Computed values

C15 Ni2La was studied in r²SCAN, where its permittivity at 633 nm (ε1) equals 5.3 and its permittivity at 633 nm (ε2) equals 25.